{"compound": "Ba3Cu2Zn2Sb4", "space_group": "P-3m1", "method": "r2SCAN+rVV10", "absorption of a small sphere in water (400 to 700 nm) [μm²/μm³]": 12, "absorption of a small sphere in water (700 to 1350 nm) [μm²/μm³]": 1.0}
{"compound": "Zr3Ir2Cu", "space_group": "Cmmm", "method": "DFT-r2SCAN", "absorption of a small sphere in water (400 to 700 nm) [μm²/μm³]": 19, "absorption of a small sphere in water (700 to 1350 nm) [μm²/μm³]": 4.8}
{"compound": "ZrPd14Au", "space_group": "P4/mmm", "method": "DFT-r2SCAN", "absorption of a small sphere in water (400 to 700 nm) [μm²/μm³]": 16, "absorption of a small sphere in water (700 to 1350 nm) [μm²/μm³]": 3.4}
{"compound": "Pt2RhAl", "space_group": "Fmmm", "method": "DFT-r2SCAN", "absorption of a small sphere in water (400 to 700 nm) [μm²/μm³]": 11, "absorption of a small sphere in water (700 to 1350 nm) [μm²/μm³]": 4.2}
{"compound": "CaHfPt", "space_group": "P4/nmm", "method": "DFT-r2SCAN", "absorption of a small sphere in water (400 to 700 nm) [μm²/μm³]": 23, "absorption of a small sphere in water (700 to 1350 nm) [μm²/μm³]": 8.9}
{"compound": "Na2Sn3Te6", "space_group": "C2/m", "method": "r2SCAN+rVV10", "absorption of a small sphere in water (400 to 700 nm) [μm²/μm³]": 8.7, "absorption of a small sphere in water (700 to 1350 nm) [μm²/μm³]": 4.9}
{"compound": "TaNb12Au3", "space_group": "Pmmm", "method": "DFT-r2SCAN", "absorption of a small sphere in water (400 to 700 nm) [μm²/μm³]": 12, "absorption of a small sphere in water (700 to 1350 nm) [μm²/μm³]": 3.0}
{"compound": "V5MoRu4", "space_group": "P4/mmm", "method": "DFT-r2SCAN", "absorption of a small sphere in water (400 to 700 nm) [μm²/μm³]": 7.4, "absorption of a small sphere in water (700 to 1350 nm) [μm²/μm³]": 3.5}
{"compound": "inverse perovskite Sc3AlC", "method": "DFT-r2SCAN", "absorption of a small sphere in water (400 to 700 nm) [μm²/μm³]": 10, "absorption of a small sphere in water (700 to 1350 nm) [μm²/μm³]": 5.1}
{"compound": "Pt9In2Sb", "space_group": "P4/mmm", "method": "DFT-r2SCAN", "absorption of a small sphere in water (400 to 700 nm) [μm²/μm³]": 10, "absorption of a small sphere in water (700 to 1350 nm) [μm²/μm³]": 2.3}
{"compound": "MnFe3Si8", "space_group": "P4/mmm", "method": "DFT-r2SCAN", "absorption of a small sphere in water (400 to 700 nm) [μm²/μm³]": 7.9, "absorption of a small sphere in water (700 to 1350 nm) [μm²/μm³]": 4.6}
{"compound": "Y2ScAl3", "space_group": "P4/mmm", "method": "DFT-r2SCAN", "absorption of a small sphere in water (400 to 700 nm) [μm²/μm³]": 13, "absorption of a small sphere in water (700 to 1350 nm) [μm²/μm³]": 3.3}
{"compound": "Mg3PtSn", "space_group": "C2/m", "method": "DFT-r2SCAN", "absorption of a small sphere in water (400 to 700 nm) [μm²/μm³]": 14, "absorption of a small sphere in water (700 to 1350 nm) [μm²/μm³]": 5.5}
{"compound": "ZrCd3", "space_group": "Pm-3m", "method": "DFT-r2SCAN", "absorption of a small sphere in water (400 to 700 nm) [μm²/μm³]": 17, "absorption of a small sphere in water (700 to 1350 nm) [μm²/μm³]": 8.5}
{"compound": "Zr2In", "space_group": "C2/m", "method": "DFT-r2SCAN", "absorption of a small sphere in water (400 to 700 nm) [μm²/μm³]": 12, "absorption of a small sphere in water (700 to 1350 nm) [μm²/μm³]": 4.5}
{"compound": "La2Ni3SnGe4", "space_group": "P-4m2", "method": "DFT-r2SCAN", "absorption of a small sphere in water (400 to 700 nm) [μm²/μm³]": 15, "absorption of a small sphere in water (700 to 1350 nm) [μm²/μm³]": 5.6}
{"compound": "Cu3Au7", "space_group": "C2/m", "method": "DFT-r2SCAN", "absorption of a small sphere in water (400 to 700 nm) [μm²/μm³]": 30, "absorption of a small sphere in water (700 to 1350 nm) [μm²/μm³]": 1.3}
{"compound": "Y5GeBi4", "space_group": "I4/m", "method": "r2SCAN+rVV10", "absorption of a small sphere in water (400 to 700 nm) [μm²/μm³]": 13, "absorption of a small sphere in water (700 to 1350 nm) [μm²/μm³]": 8.9}
{"compound": "MnCo2NiGa4", "space_group": "R-3m", "method": "DFT-r2SCAN", "absorption of a small sphere in water (400 to 700 nm) [μm²/μm³]": 18, "absorption of a small sphere in water (700 to 1350 nm) [μm²/μm³]": 7.8}
{"compound": "Nb3Mo13", "space_group": "Pm-3m", "method": "DFT-r2SCAN", "absorption of a small sphere in water (400 to 700 nm) [μm²/μm³]": 9.8, "absorption of a small sphere in water (700 to 1350 nm) [μm²/μm³]": 3.8}
{"compound": "BaZnAs2", "space_group": "I4/mmm", "method": "r2SCAN+rVV10", "absorption of a small sphere in water (400 to 700 nm) [μm²/μm³]": 9.9, "absorption of a small sphere in water (700 to 1350 nm) [μm²/μm³]": 15}
{"compound": "YHfAu6", "space_group": "Pmm2", "method": "DFT-r2SCAN", "absorption of a small sphere in water (400 to 700 nm) [μm²/μm³]": 20, "absorption of a small sphere in water (700 to 1350 nm) [μm²/μm³]": 5.9}
{"compound": "RuRh4", "space_group": "I4/m", "method": "DFT-r2SCAN", "absorption of a small sphere in water (400 to 700 nm) [μm²/μm³]": 5.9, "absorption of a small sphere in water (700 to 1350 nm) [μm²/μm³]": 1.4}
{"compound": "HfTi4In", "space_group": "Cmmm", "method": "DFT-r2SCAN", "absorption of a small sphere in water (400 to 700 nm) [μm²/μm³]": 13, "absorption of a small sphere in water (700 to 1350 nm) [μm²/μm³]": 4.1}
{"compound": "CaMg14Hf", "space_group": "P4/mmm", "method": "DFT-r2SCAN", "absorption of a small sphere in water (400 to 700 nm) [μm²/μm³]": 11, "absorption of a small sphere in water (700 to 1350 nm) [μm²/μm³]": 2.6}
{"compound": "MnP-type PtGe", "space_group": "Pnma", "method": "DFT-r2SCAN", "absorption of a small sphere in water (400 to 700 nm) [μm²/μm³]": 11, "absorption of a small sphere in water (700 to 1350 nm) [μm²/μm³]": 5.9}
{"compound": "TiMnFe2", "space_group": "P4/mmm", "method": "DFT-r2SCAN", "absorption of a small sphere in water (400 to 700 nm) [μm²/μm³]": 12, "absorption of a small sphere in water (700 to 1350 nm) [μm²/μm³]": 4.4}
{"compound": "AgAuTeS3", "space_group": "P21/m", "method": "DFT-r2SCAN", "absorption of a small sphere in water (400 to 700 nm) [μm²/μm³]": 9.4, "absorption of a small sphere in water (700 to 1350 nm) [μm²/μm³]": 2.5}
{"compound": "YNiIn5", "space_group": "P4/mmm", "method": "DFT-r2SCAN", "absorption of a small sphere in water (400 to 700 nm) [μm²/μm³]": 12, "absorption of a small sphere in water (700 to 1350 nm) [μm²/μm³]": 4.6}
{"compound": "CuAu2", "space_group": "I4/mmm", "method": "DFT-r2SCAN", "absorption of a small sphere in water (400 to 700 nm) [μm²/μm³]": 30, "absorption of a small sphere in water (700 to 1350 nm) [μm²/μm³]": 1.4}
{"compound": "PdRh2Te2", "space_group": "Ibam", "method": "DFT-r2SCAN", "absorption of a small sphere in water (400 to 700 nm) [μm²/μm³]": 16, "absorption of a small sphere in water (700 to 1350 nm) [μm²/μm³]": 4.5}
{"compound": "LaNi2As2", "space_group": "P4/nmm", "method": "DFT-r2SCAN", "absorption of a small sphere in water (400 to 700 nm) [μm²/μm³]": 17, "absorption of a small sphere in water (700 to 1350 nm) [μm²/μm³]": 7.7}